First-principles data

1. In2Pd2Ba (space group C2/m, #12): r2SCAN mean Bader basin volume V_Bader of Ba 27.4 Å^3, mean Bader basin volume V_Bader of Pd 24.4 Å^3, mean Bader basin volume V_Bader of In 25.0 Å^3
2. ordered SiTe0.5S1.5 (space group C2, #5): r2SCAN polycrystalline longitudinal elastic wave velocity vl 4.106 km/s, transverse acoustic velocity vT in polycrystalline form 2.470 km/s, Debye characteristic temperature from elastic data 275.6 K
3. wurtzite GaP: HSE06 harmonic average of the effective mass of holes over crystal directions 0.281 mₑ; vs measured: GaP (F-43m): hole mass = 0.5 m_e (298 K)
4. PdY3O (space group Cmcm, #63): r2SCAN hyperbolic window width 0.00 eV, average interband ε₂ between 800 and 2500 nm 27
5. TeSe5 (space group C2): r²SCAN+rVV10 and r²SCAN elastic modulus c46 -10.1 GPa
6. Ta3CaO6 (space group Immm, #71): r2SCAN ħω_p (minimum over directions) 1.08 eV, ħω_p (largest principal component) 2.63 eV, plasma frequency along the a axis 1.62 eV, Drude plasma frequency for E ∥ b 1.08 eV, unscreened plasma frequency along c 2.63 eV, r.m.s. velocity on the Fermi surface 2.42 10⁵ m/s
7. RbK3(NO3)4 (space group R32): r2SCAN average Rb Bader charge 0.91 e, average K Bader charge 0.91 e, average N Bader charge 0.89 e, average O Bader charge -0.60 e
8. SnIn2Te (space group I-42d, #122): HSE06 + SOC 300 K thermoelectric power (TEP) without doping -256 uV/K, 600 K thermoelectric power (TEP) without doping -140 uV/K, 900 K thermoelectric power (TEP) without doping -109 uV/K
9. GaPtPdNi (space group F-43m, #216): r2SCAN total magnetic moment per atom 0.00 μB per atom
10. GaScTe3 (space group Pnma, #62): r²SCAN+rVV10 and r²SCAN dimensionless Fröhlich coupling strength for electrons 0.513, electron polaron binding energy Ep 14 meV, electron polaron mass 0.45 mₑ, Fröhlich electron-phonon coupling parameter for holes 0.555, hole polaron binding energy 15 meV, m* (hole polaron) 0.42 mₑ
11. Cr2GaRbO8 (space group C2/m, #12): r2SCAN Vzz(Rb) -4.81 ×10²¹ V/m², electric field gradient asymmetry η at the rubidium nucleus 0.17, Rb quadrupolar coupling constant CQ (absolute value) 15.5 MHz, highest-frequency Rb NQR line 7.80 MHz, Vzz(Ga) 0.99 ×10²¹ V/m², electric field gradient asymmetry η at the gallium nucleus 0.38
12. WZnCa2O6 (space group I4/m, #87): HISS+SOC computed band gap 5.43 eV
13. Hf2SnN (space group R-3m), on the lattice of Ti2SnN: r2SCAN lowest zone-center optical phonon frequency (negative if imaginary) 119.5 1/cm
14. AlSc4Zr (space group P4/mmm): rMS-RPBEl computed band gap 0.00 eV
15. hexagonal CdS(10-10)/BaMoO4(101): r²SCAN+rVV10 separation work 0.55 J m-2, shortest interatomic distance across the interface 2.26 Å, dipole potential step across the interface 1.75 eV
16. Ga2VTi (space group P4/mmm, #123): r2SCAN average Ti Bader charge 1.05 e, average V Bader charge 0.51 e, average Ga Bader charge -0.78 e